DFT results

r2SCAN meta-GGA predicts that Hf7B4C4 [Immm, No. 71] has an energy above hull of 45 meV/atom, a cohesive energy of 7.65 eV/atom, a states at Fermi level of 0.15 per eV per atom, an unenhanced Sommerfeld coefficient of 5.2 mJ/(mol K²), a density of 12.19 g/cm³ and a formation energy with spin-orbit coupling of -0.996 eV/atom.
r2SCAN+U gives FeInF6 [P-31c, No. 163] a vibrational entropy (50 K) of 15.2 J/(mol K), a vibrational entropy (100 K) of 53.6 J/(mol K), a vibrational entropy (200 K) of 131.2 J/(mol K), a vibrational entropy (298 K) of 192.8 J/(mol K), a vibrational entropy (600 K) of 319.2 J/(mol K) and a vibrational entropy (1000 K) of 418.4 J/(mol K).
PBEsol+DMFT predicts that a (100)-oriented HoTiGe surface [P4/nmm, No. 129] (4.0-Å-thick slab) has an electronic heat capacity coefficient γ of 23.988 mJ/(mol K²).
r2SCAN meta-GGA gives W2RhIr9 [P4/mmm, No. 123] an energy above hull of 24 meV/atom, a cohesive energy of 7.35 eV/atom, a states at Fermi level of 0.72 per eV per atom, an unenhanced Sommerfeld coefficient of 20.4 mJ/(mol K²), a density of 21.19 g/cm³ and a formation energy with spin-orbit coupling of -0.226 eV/atom.
r2SCAN+rVV10 gives NbS2Cl2 [C2/m, No. 12] an isochoric heat capacity (50 K) of 21.5 J/(mol K), an isochoric heat capacity (100 K) of 57.0 J/(mol K), an isochoric heat capacity (200 K) of 95.5 J/(mol K), an isochoric heat capacity (298 K) of 109.0 J/(mol K), an isochoric heat capacity (600 K) of 120.5 J/(mol K) and an isochoric heat capacity (1000 K) of 123.0 J/(mol K).
r2SCAN meta-GGA gives TbIrIn [P-62m, No. 189] (remark: 4f levels left out) an energy above hull of 0.0 meV/atom, a states at Fermi level of 0.62 per eV per atom, an unenhanced Sommerfeld coefficient of 4.38 mJ/(mol K²), a density of 12.13 g/cm³ and a formation energy with spin-orbit coupling of -0.831 eV/atom.
r2SCAN meta-GGA gives V2WZn [P4/mmm, No. 123] a cohesive energy of 4.73 eV/atom, a states at Fermi level of 0.25 per eV per atom, an unenhanced Sommerfeld coefficient of 2.36 mJ/(mol K²), a density of 10.24 g/cm³ and a formation energy with spin-orbit coupling of -0.024 eV/atom.
PBEsol+DMFT predicts that Pd12Ag3Sn [P4/mmm, No. 123] has an electronic heat capacity coefficient γ of 28.70 mJ/(mol K²).
r2SCAN meta-GGA gives NbPd2 [Immm, No. 71] a lowest optical phonon at the zone centre (negative if imaginary) of 134.2 cm⁻¹, a mean linear thermal expansion coefficient at 300 K of 9.221 10⁻⁶/K, a mean Grüneisen parameter at 300 K of 2.274, a heat capacity at constant pressure at 300 K of 74.01 J/(mol K) and an entropy at 298.15 K of 103.95 J/(mol K).
r2SCAN meta-GGA predicts that VFe2Ni9 [P4/mmm, No. 123] has an energy above hull of 19 meV/atom, a cohesive energy of 4.80 eV/atom, a states at Fermi level of 0.51 per eV per atom, an unenhanced Sommerfeld coefficient of 14.5 mJ/(mol K²) and a density of 8.80 g/cm³.
r2SCAN meta-GGA predicts that Sc2MnRh5B2 [P4/mbm, No. 127] has an energy above hull of 0.0 meV/atom, a cohesive energy of 5.94 eV/atom, a states at Fermi level of 0.36 per eV per atom, an unenhanced Sommerfeld coefficient of 8.4 mJ/(mol K²) and a density of 8.53 g/cm³.
r2SCAN meta-GGA predicts that Zr3C2As [P6_3/mmc, No. 194] has an energy above hull of 4 meV/atom, a cohesive energy of 6.97 eV/atom, a states at Fermi level of 0.33 per eV per atom, an unenhanced Sommerfeld coefficient of 4.62 mJ/(mol K²) and a density of 6.74 g/cm³.
PET-MAD, harmonic, at constant volume, on a structure that the potential relaxed and DFT didn't predicts that CuNbO4 [P2_1/m, No. 11] has a harmonic heat capacity at 298 K by a learned potential of 109.8 J/(mol K).
PBEsol+DMFT gives NiSn4 [Fmmm] an electronic heat capacity coefficient γ of 6.110 mJ/(mol K²).
r2SCAN meta-GGA predicts that K3ZnH5 [I4/mcm, No. 140] has a vibrational entropy (50 K) of 27.9 J/(mol K), a vibrational entropy (100 K) of 78.3 J/(mol K), a vibrational entropy (200 K) of 151.2 J/(mol K), a vibrational entropy (298 K) of 206.1 J/(mol K), a vibrational entropy (600 K) of 324.9 J/(mol K) and a vibrational entropy (1000 K) of 426.6 J/(mol K).
PBEsol+DMFT gives HfZr3Co4Ni4In4 [P-43m, No. 215] an electronic heat capacity coefficient γ of 77.71 mJ/(mol K²).
r2SCAN meta-GGA predicts that TiCuAl [Cmcm] has an energy above hull of 48 meV/atom, a cohesive energy of 4.41 eV/atom, a states at Fermi level of 0.48 per eV per atom, an unenhanced Sommerfeld coefficient of 3.39 mJ/(mol K²) and a density of 5.35 g/cm³.
r2SCAN meta-GGA gives MgV4AlC2 [P-6m2, No. 187] an energy above hull of 70 meV/atom, a cohesive energy of 5.34 eV/atom, a states at Fermi level of 0.60 per eV per atom, an unenhanced Sommerfeld coefficient of 11.28 mJ/(mol K²) and a density of 4.63 g/cm³.
r2SCAN meta-GGA predicts that Sc10Sn3As3 [P-62m] has an energy above hull of 48 meV/atom, a cohesive energy of 4.62 eV/atom, a states at Fermi level of 0.63 per eV per atom, an unenhanced Sommerfeld coefficient of 24.0 mJ/(mol K²), a density of 4.99 g/cm³ and a formation energy with spin-orbit coupling of -0.951 eV/atom.
r2SCAN+U gives monazite LaCrO4 an isochoric heat capacity (50 K) of 23.4 J/(mol K), an isochoric heat capacity (100 K) of 57.0 J/(mol K), an isochoric heat capacity (200 K) of 94.2 J/(mol K), an isochoric heat capacity (298 K) of 114.0 J/(mol K), an isochoric heat capacity (600 K) of 137.4 J/(mol K) and an isochoric heat capacity (1000 K) of 144.6 J/(mol K).
PBEsol+DMFT predicts that Mo2PtS6 [P-3m1, No. 164] (in the Zr2PtS6 lattice) has an electronic heat capacity coefficient γ of 24.174 mJ/(mol K²).
PBEsol+DMFT gives NbTa2Mo5 [I4/mmm, No. 139] an electronic heat capacity coefficient γ of 9.848 mJ/(mol K²).
r2SCAN meta-GGA predicts that IrSiS [P2_1/c, No. 14] has a vibrational entropy (50 K) of 3.6 J/(mol K), a vibrational entropy (100 K) of 15.6 J/(mol K), a vibrational entropy (200 K) of 43.5 J/(mol K), a vibrational entropy (298 K) of 66.6 J/(mol K), a vibrational entropy (600 K) of 114.3 J/(mol K) and a vibrational entropy (1000 K) of 151.5 J/(mol K).
r2SCAN+rVV10 gives non-crystalline GeSbSe (atomic ratio Ge:Sb:Se = 22:22:56) (remark: a learned potential made the glass) a vibrational entropy at 300 K of 5.11 k_B per atom and a zero-point energy of 24.6 meV/atom.
r2SCAN meta-GGA predicts that Ti3Rh2Zn3 [P-62m, No. 189] has an energy above hull of 80 meV/atom, a cohesive energy of 4.16 eV/atom, a states at Fermi level of 0.59 per eV per atom, an unenhanced Sommerfeld coefficient of 11.04 mJ/(mol K²) and a density of 7.35 g/cm³.
r2SCAN meta-GGA gives Ca5Bi3O12 [P-62m, No. 189] an energy above hull of 7 meV/atom, a cohesive energy of 4.76 eV/atom, a states at Fermi level of 0.14 per eV per atom, an unenhanced Sommerfeld coefficient of 6.4 mJ/(mol K²), a density of 6.12 g/cm³ and a formation energy with spin-orbit coupling of -2.121 eV/atom.
r2SCAN meta-GGA predicts that ZrNb2Al2 [P4/mbm, No. 127] has an energy above hull of 63 meV/atom, a cohesive energy of 5.51 eV/atom, a states at Fermi level of 0.59 per eV per atom, an unenhanced Sommerfeld coefficient of 6.90 mJ/(mol K²) and a density of 6.07 g/cm³.
PBEsol+DMFT gives the (001) surface of Ti2AlO5 [Cmcm] (4.8 Å film) an electronic heat capacity coefficient γ of 28.856 mJ/(mol K²).
r2SCAN meta-GGA predicts that Ba2MgIn4Al3 [P-4m2] has an energy above hull of 17 meV/atom, a cohesive energy of 3.02 eV/atom, a states at Fermi level of 0.25 per eV per atom, an unenhanced Sommerfeld coefficient of 5.8 mJ/(mol K²) and a density of 5.13 g/cm³.
r2SCAN meta-GGA predicts that Sr5In2Bi [I4/mcm, No. 140] has an energy above hull of 18 meV/atom, a cohesive energy of 2.66 eV/atom, a states at Fermi level of 0.42 per eV per atom, an unenhanced Sommerfeld coefficient of 7.92 mJ/(mol K²), a density of 4.70 g/cm³ and a formation energy with spin-orbit coupling of -0.647 eV/atom.
r2SCAN meta-GGA predicts that Sc8AsSe4S3 [R-3m] has an energy above hull of 36 meV/atom, a cohesive energy of 5.30 eV/atom, a states at Fermi level of 0.50 per eV per atom, an unenhanced Sommerfeld coefficient of 19.0 mJ/(mol K²) and a density of 4.53 g/cm³.
PBEsol+DMFT predicts that Ta3WCo2 [Fmm2, No. 42] (biaxial ε_∥ = +0.75%, (001) plane) has an electronic heat capacity coefficient γ of 12.636 mJ/(mol K²).